Calculated properties

DFT-LDA gives AlPd2Ca2 (space group C2/c, monoclinic) a total spin moment of 0.00 μB/formula unit. DFT (PBEsol) gives Co3Ir (space group P-6m2, hexagonal) a total spin moment of 5.00 μB/formula unit. DFT (PBE) gives MnCaGe (space group P4/nmm, tetragonal) a total spin moment of 0.00 μB/formula unit. DFT (PBEsol) gives YGdN2 (space group P4/mmm, tetragonal) (remark: another spin order may be lower) a total spin moment of 6.99 μB/formula unit. r²SCAN+rVV10 gives Cs4CuSb2Cl12 (space group C2/m) a total spin moment of 0.00 μB/formula unit. r²SCAN+U predicts that TaMoO4 (space group P2/c) has a total spin moment of 0.00 μB/formula unit. r2SCAN meta-GGA gives Ti2Se (space group C2/m, monoclinic) a total spin moment of 0.00 μB/formula unit. DFT-LDA predicts that BiVTe4 (space group P-6m2) (remark: another spin order may be lower) has a total spin moment of 0.80 μB/formula unit. DFT (PBEsol) gives FeBaSO6 (space group P312, trigonal) (remark: another spin order may be lower) a total spin moment of 2.00 μB/formula unit. r2SCAN meta-GGA gives CeRuAsO (space group P4/nmm) a total spin moment of 0.81 μB/formula unit. r2SCAN meta-GGA predicts that Sc4CsGeO2Te2 (space group P4/mmm, tetragonal) has a total spin moment of 0.00 μB/formula unit. DFT (PBEsol) predicts that Ga2ZnCuDy (space group I4mm, tetragonal) (remark: 4f moments left out) has a total spin moment of 0.00 μB/formula unit.